First-principles data

Calculations on hexagonal LaAgSb (space group No. 187) with PBEsol yield a lowest ω_opt(Γ) (< 0 if imaginary) of 29.00 cm^-1. Calculations on rhombohedral In₃AlTe₆ (space group No. 146) with r2SCAN yield a lowest ω_opt(Γ) (< 0 if imaginary) of 38.52 cm^-1. Calculations on tetragonal RuSn₂ (space group No. 140) (biaxially strained by +0.8% in the (100) plane) with HSE06 yield a lowest ω_opt(Γ) (< 0 if imaginary) of 89.66 cm^-1. Calculations on trigonal GaPSiSe (space group No. 156) with rev-vdW-DF2 yield a lowest ω_opt(Γ) (< 0 if imaginary) of 78.48 cm^-1. With r2SCAN, we obtain for CrB4 (space group Immm) (-0.8% uniaxial strain along [100]) a lowest ω_opt(Γ) (< 0 if imaginary) of 384.7 cm^-1. With MACE-MPA-0 (machine-learned potential), we obtain for alpha-Sr₂VO₄ (space group No. 139) a lowest ω_opt(Γ) (< 0 if imaginary) of 94.61 cm^-1. With rVV10, we obtain for ZrV2S4Se2 (space group P-3m1) (-0.75% biaxial strain in the (0001) plane) a lowest ω_opt(Γ) (< 0 if imaginary) of 27.41 cm^-1. Calculations on rhombohedral CdZn₃S₃Se (space group No. 160) with Stillinger-Weber (force field) yield a lowest ω_opt(Γ) (< 0 if imaginary) of 124.8 cm^-1. Calculations on tetragonal CsRbGeBr₄ (space group No. 107) with MACE-MPA-0+D3(BJ) (machine-learned potential) yield a lowest ω_opt(Γ) (< 0 if imaginary) of 30.30 cm^-1. Calculations on rhombohedral CoNi₃ (space group No. 166) (+2.4% biaxial (0001) strain at constant perpendicular cell length) with EAM (force field) yield a lowest ω_opt(Γ) (< 0 if imaginary) of 84.82 cm^-1. Calculations on layered hexagonal MgMoN₂ (+2.4% biaxial (112̄0) strain at constant perpendicular cell length) with PET-OMat-S (machine-learned potential) yield a lowest ω_opt(Γ) (< 0 if imaginary) of 101.9 cm^-1. With rVV10, we obtain for Bi2N (space group R-3m) a lowest ω_opt(Γ) (< 0 if imaginary) of -113.9 cm^-1. Calculations on monoclinic ZnPbSn₂Te₄ (space group No. 10) with PBEsol yield a lowest ω_opt(Γ) (< 0 if imaginary) of -42.75 cm^-1. With MACE-MPA-0 (machine-learned potential), we obtain for monoclinic Mg₂Zn₂SeTe₃ (space group No. 8) a lowest ω_opt(Γ) (< 0 if imaginary) of 41.21 cm^-1. With HSE06, we obtain for orthorhombic FeGa (space group No. 63) (remark: not the ground state) a lowest ω_opt(Γ) (< 0 if imaginary) of 47.85 cm^-1. Calculations on orthorhombic Mg₂Cd₄S₅Se (space group No. 25) with PBEsol yield a lowest ω_opt(Γ) (< 0 if imaginary) of 44.91 cm^-1. With SevenNet-l3i5 (machine-learned potential), we obtain for rhombohedral CoZrF₆ (space group No. 148) (remark: doubtful) a lowest ω_opt(Γ) (< 0 if imaginary) of 15.34 cm^-1. With PBEsol, we obtain for rhombohedral CoPtSi₄ (space group No. 166) a lowest ω_opt(Γ) (< 0 if imaginary) of 86.64 cm^-1, a phonon-limited in-plane resistivity ρab at 300 K of 10.70 micro-ohm cm, a phonon resistivity ρph parallel to c at T = 300 K of 15.63 micro-ohm cm, an electron-phonon coupling parameter of 0.267 and an electron mean free path at 300 K of 15.26 nm. Calculations on rhombohedral Zr₂CrN (space group No. 166) with PBEsol yield a lowest ω_opt(Γ) (< 0 if imaginary) of 91.42 cm^-1. Calculations on orthorhombic HfNb₂B₄ (space group No. 71) with PET-OMAD-S (machine-learned potential) yield a lowest ω_opt(Γ) (< 0 if imaginary) of 161.4 cm^-1. With r2SCAN, we obtain for tetragonal RuO₂ (space group No. 136) (biaxially strained by -2.25% in the (001) plane) a lowest ω_opt(Γ) (< 0 if imaginary) of 168.8 cm^-1. With PBEsol, we obtain for hexagonal V₂Rh₃Ir₃ (space group No. 187) a lowest ω_opt(Γ) (< 0 if imaginary) of 90.82 cm^-1, a phonon-limited in-plane resistivity ρab at 300 K of 12.86 micro-ohm cm, a phonon resistivity ρph parallel to c at T = 300 K of 9.121 micro-ohm cm, an electron-phonon coupling parameter of 0.251 and an electron mean free path at 300 K of 11.61 nm. With SevenNet-l3i5 (machine-learned potential), we obtain for cubic MgGdCu₂ (space group No. 225) a lowest ω_opt(Γ) (< 0 if imaginary) of 80.44 cm^-1. With r2SCAN, we obtain for trigonal Al₆N₅P (space group No. 157) a lowest ω_opt(Γ) (< 0 if imaginary) of 211.2 cm^-1, a direction-averaged lattice contribution to the thermal conductivity at 300 K of 81.27 W/(m·K), a lattice thermal conductivity κ⊥ (normal to c) at 300 K of 78.58 W/(m·K), a c-axis κ_lat at 300 K of 86.65 W/(m·K) and a mean phonon thermal conductivity κph at 300 K, excluding phonon-isotope scattering of 81.30 W/(m·K).